According to r²SCAN, Mg3MnO4 (Pm-3m) has a volume of the unit cell of 77.88 Å³ and a number of atoms in the cell of 8.
According to r²SCAN, In2AlP2As (P3m1) has a cell volume of 296.8 Å³, a number of atoms in the cell of 12 and a volume per atom of 24.73 Å³.
At the DFT-LDA level, hexagonal potassium antimonide shows a volume of the conventional unit cell of 316.4 Å³ and a number of formula units Z of 2.
At the r²SCAN level, CrRh5 (C2/m) shows a cell volume of 164.2 Å³, a number of formula units Z of 2 and a volume per atom of 13.68 Å³.
At the r²SCAN level, Al2S3 (I41md) shows a cell volume (Z = 4) of 481.0 Å³ and a volume per atom of 24.05 Å³.
According to vdW-DF3-opt2, AuPd (Pmmn) has a unit cell volume (4 atoms) of 64.67 Å³ and a volume per atom of 16.17 Å³.
At the MACE-MPA-0 (machine-learned potential) level, antimony trioxide (Sb2O3) (P42/mcm) shows a volume of the conventional unit cell (Z = 2) of 153.2 Å³ and a volume per atom of 15.32 Å³.
According to r²SCAN, CoNi3Al3 (Imm2) has a cell volume of 167.8 Å³, a number of formula units Z of 2 and a volume per atom of 11.98 Å³.
At the r2SCANh level, RaZn7Sc16O32 (Cm) shows a volume of the unit cell of 1366 Å³ and a number of atoms in the cell of 112.
At the N12 level, In4ZrTe4 (P-1) shows a volume of the unit cell (Z = 1) of 271.8 Å³.
At the r²SCAN level, calcium titanium silicate (CaTiSiO5) (C2/c) shows a unit cell volume of 368.3 Å³ and a number of atoms in the cell of 32.
According to MACE-MPA-0 (machine-learned potential), In2GaBTe6 (P-6m2) has a unit cell volume (10 atoms) of 304.2 Å³.
According to MACE-MPA-0+D3(BJ) (machine-learned potential), CdHgZn2Te4 (P-42m) has a unit cell volume of 254.2 Å³ and a number of formula units Z of 1.
At the GGA-PBEsol level, Y2InSbO7 (Ama2) shows a unit-cell volume (44 atoms) of 562.4 Å³ and a volume per atom of 12.78 Å³.
At the PET-MAD-S 1.6 (machine-learned potential) level, LaGaAlSb3 (P3m1) shows a cell volume of 207.2 Å³, a number of formula units Z of 1 and a volume per atom of 34.53 Å³.
According to GGA-PBEsol, Zr2TaGe2 (P4/mbm) has a volume of the unit cell (10 atoms) of 179.2 Å³.
According to PET-OMAD-S (machine-learned potential), WC-type molybdenum monocarbide has a cell volume V of 20.33 Å³, a number of formula units Z of 1 and a volume per atom of 10.16 Å³.
According to r²SCAN, FeZn3 (P4/mmm) has a unit-cell volume (Z = 1) of 53.08 Å³.
At the GGA-PBEsol level, HgCdSeTe (Amm2) shows a cell volume V of 211.8 Å³ and a number of atoms in the cell of 8.
At the PET-OMAD-S (machine-learned potential) level, In3Sn (Cmmm) (remark: doubtful: it relaxed to a cell whose proportions differ from the given one's by over 8%) shows a conventional cell volume (Z = 2) of 206.5 Å³.
At the r2SCAN+rVV10 level, LiHgZn2AlS5 (P1) shows a unit cell volume (Z = 1) of 204.3 Å³ and a volume per atom of 20.43 Å³.
At the GGA-PBE level, Al3InP4 (P-43m) shows a unit cell volume of 177.4 Å³ and a number of atoms in the cell of 8.
At the GGA-PBEsol level, Ba2HfSe4 (I4/mmm) shows a conventional cell volume of 421.4 Å³, a number of formula units Z of 2 and a volume per atom of 30.10 Å³.
At the HSE level, NdAlGe2O7 (P21/c) shows a unit-cell volume (44 atoms) of 535.5 Å³ and a volume per atom of 12.17 Å³.
At the r2SCAN+rVV10 level, Mg2InPSe2 (P63mc) shows a volume of the unit cell of 934.6 Å³, a number of formula units Z of 6 and a volume per atom of 25.96 Å³.
At the MACE-MPA-0+D3(BJ) (machine-learned potential) level, Sc3VO4Cl4 (Fmm2) shows a volume of the conventional unit cell of 878.7 Å³ and a number of atoms in the cell of 48.
According to GGA-PBEsol, In4PAsSb2 (Amm2) has a cell volume V of 489.3 Å³ and a number of atoms in the cell of 16.
According to r2SCAN+rVV10, Rb2Al2Se3S (P-1) has a unit cell volume (16 atoms) of 479.8 Å³.
At the GGA-PBE level, PtSbTe (P213) shows a unit cell volume (12 atoms) of 292.9 Å³.
According to SOGGA, BaVO2H (P4/mmm) has a unit cell volume of 59.91 Å³ and a number of formula units Z of 1.
At the GGA-PBE level, In4GaAlAs2P4 (Cm) shows a unit cell volume (24 atoms) of 610.4 Å³.
According to r²SCAN, MgInCr4Se8 (F-43m) has a conventional cell volume (56 atoms) of 1266 Å³.